With r2SCAN + spin-orbit coupling, we obtain for WFe$_4$Pt [#216] a W orbital magnetic moment (spin quantization axis along a) of -0.042 μ_B, a Fe orbital magnetic moment (spin quantization axis along a) of 0.066 μ_B and a Pt orbital magnetic moment (spin quantization axis along a) of 0.036 μ_B.
With DFT (r2SCAN), we obtain for NiPdAuZn$_3$ [#139] (ε$_{biax}$ = -1.5% in the (110) plane) an average volume per atom of 13.6 Å³ per atom.
Calculations on holes in Ca$_2$AsPO$_7$ [#8] with HSE06 + spin-orbit coupling yield a (S²σ/τ)_max at T = 300 K of 6.5 ×10¹⁰ W/(m K² s), a (S²σ/τ)_max at T = 600 K of 8.2 ×10¹⁰ W/(m K² s) and a (S²σ/τ)_max at T = 900 K of 8.8 ×10¹⁰ W/(m K² s).
Calculations on CrB [#63] with DFT (r2SCAN) yield a metric chroma (C*) of 7, a lightness L* of 77, a color coordinate a* of 4, a b* value of 6, a minimum principal-axis plasma energy ħω_p,min of 3.32 eV and a principal plasma energy ratio ħω_p,mid/ħω_p,max of 0.94.
With DFT (r2SCAN), we obtain for Ca2IrAl3 [R-3m] a worst-axis resistivity scaling figure of merit ρ$_0$ × λ of 17.3 ×10⁻¹⁶ Ω m².
Calculations on Sr4In2Hg6Sn3Ge5 [Fmm2] with rVV10 yield a density of states within about 0.4 eV of the Fermi energy of 0.315 states/eV per atom.
Calculations on As-terminated ErAs(001)/GaAs(001) heterointerface with Ge substituted for Ga (incorporated dose: 0.78x10^14 at/cm2) with DFT (r2SCAN) (remark: the Fermi level reaches a band edge; an idealized interface; this method failed its lab check on Si and Ge) yield a change in the conduction-band Schottky barrier with dopant segregation (doped − undoped) of -0.06 eV.
Calculations on Sr$_2$In$_3$Sn$_3$ [#47] with DFT (r2SCAN) yield a Sn 5p orbital occupancy per atom of 2.8 and a DOS-weighted average of E − E$_F$ over occupied Sn 5p states of -2.21 eV.